Calculated properties

DFT (r2SCAN) gives La₂Cu₄Ga₃Ge [P-4m2] a permittivity at 633 nm (ε1) of -5.8 and a permittivity at 633 nm (ε2) of 16. DFT (r2SCAN) predicts that Ba₂Zn₃In₅ [P-4m2] has a permittivity at 633 nm (ε1) of -5.6 and a permittivity at 633 nm (ε2) of 22. r2SCAN+rVV10 gives Ba₄CaLa₃Te₈ [R-3m] a permittivity at 633 nm (ε1) of 3.5 and a permittivity at 633 nm (ε2) of 0.96. DFT (r2SCAN) gives BaFeZnGa2 [P4/mmm] a permittivity at 633 nm (ε1) of 5.1 and a permittivity at 633 nm (ε2) of 23. DFT (r2SCAN) predicts that Y3Zr4 [P63/m] has a permittivity at 633 nm (ε1) of -4.0 and a permittivity at 633 nm (ε2) of 23. DFT (r2SCAN) gives Ni4AlSi [Pmc21] a permittivity at 633 nm (ε1) of -6.2 and a permittivity at 633 nm (ε2) of 17. DFT (r2SCAN) predicts that CaRh3Ge6 [Cmcm] has a permittivity at 633 nm (ε1) of 3.5 and a permittivity at 633 nm (ε2) of 19. DFT (r2SCAN) gives V₄CoRh₄ [I4/mmm] a permittivity at 633 nm (ε1) of 1.3 and a permittivity at 633 nm (ε2) of 46. DFT (r2SCAN) gives Y₄AlN₃ [P6₃/mmc] a permittivity at 633 nm (ε1) of 1.1 and a permittivity at 633 nm (ε2) of 5.9. DFT (r2SCAN) predicts that TbNiB₄ [I4/mmm] has a permittivity at 633 nm (ε1) of 0.95 and a permittivity at 633 nm (ε2) of 17. r2SCAN+rVV10 gives AgSb₄Te₇ [P-3m1] a permittivity at 633 nm (ε1) of 12 and a permittivity at 633 nm (ε2) of 48. DFT (r2SCAN) gives LiEuGe₂ [Pnma] a permittivity at 633 nm (ε1) of 8.0 and a permittivity at 633 nm (ε2) of 10. r2SCAN+rVV10 predicts that Ca₂AuBi [P4/mmm] has a permittivity at 633 nm (ε1) of -1.4 and a permittivity at 633 nm (ε2) of 11. DFT (r2SCAN) predicts that Sc₃Rh₃Ga₈ [Immm] has a permittivity at 633 nm (ε1) of 3.6 and a permittivity at 633 nm (ε2) of 21. DFT (r2SCAN) predicts that MoCoZn [I4mm] has a permittivity at 633 nm (ε1) of 4.6 and a permittivity at 633 nm (ε2) of 32. DFT (r2SCAN) predicts that Sc₅Ga₂Ge₂ [Cmce] has a permittivity at 633 nm (ε1) of -0.33 and a permittivity at 633 nm (ε2) of 14.